MgAg<sub>6</sub>Au<sub>5</sub> [C2/m, monoclinic] was studied in r2SCAN, where its Ag 4d partial density of states at the Fermi level per eV per Ag atom equals 0.040 and its Au 5d partial density of states at the Fermi level per eV per Au atom equals 0.087.
Within HSE06, the Y–Sr complex (YHf–SrHf) in monoclinic HfO<sub>2</sub> (remark: the host may rearrange around Sr_Hf–Y_Hf(-1)) is found to have a transition level (-/3-) above E<sub>v</sub> of 1.61 eV and a transition level (-/3-) below E<sub>c</sub> of 4.08 eV.
Within r2SCAN, the (011) surface of Ca2SiO4 [P21/c] (ending in CaO over Ca) is found to have a surface energy of 0.93 J m⁻².
Cs2Sb3As3Te [P-1] was studied in r²SCAN+rVV10, where its formation energy equals -0.34 eV/atom.
Within r2SCAN, La<sub>4</sub>O [Pm-3m, cubic] is found to have a density of 6.74 g/cm3 and an E<sub>coh</sub> of 4.91 eV/atom.
ZrIrCo<sub>4</sub> [F-43m, cubic] (+1% uniaxial strain parallel to [001]) was studied in PBEsol, where its net spin moment equals 1.00 μB/atom.
Ta<sub>3</sub>S<sub>4</sub> [C2/m, monoclinic] was studied in r2SCAN, where its volume equals 17.4 Å³ per atom.
Ag5Sc2Cl12 [C2/m] was studied in r²SCAN+rVV10, where its net spin moment equals 0.00 μB/atom.
Within r²SCAN+rVV10 with HSE06 band edges, the cubic Cu<sub>3</sub>TaSe<sub>4</sub>(100)/TiO<sub>2</sub>(112) [I4<sub>1</sub>/amd] heterojunction is found to have a VBO (film relative to the substrate) of 2.65 eV and a CBO (film relative to the substrate) of 1.45 eV.
Na<sub>3</sub>CrNp<sub>3</sub>S<sub>8</sub> [R-3m, rhombohedral] was studied in r2SCAN, where its volume equals 23.9 Å³ per atom.
PrAuSn [P6<sub>3</sub>mc, hexagonal] was studied in r2SCAN, where its volume-normalised absorption cross-section of a small spherical particle in water over 400–700 nm equals 14 μm²/μm³ and its volume-normalised absorption cross-section of a small spherical particle in water over 700–1350 nm equals 2.2 μm²/μm³.
Within r2SCAN, CaMn2Bi2 [P21/m] (remark: without LO-TO splitting) is found to have a highest optical phonon frequency at Γ of 195 cm-1.